Calculated properties

- Y2MnNi4As3 (P-4m2): DFT (PBEsol) cell volume (10 atoms) 151.7 Å³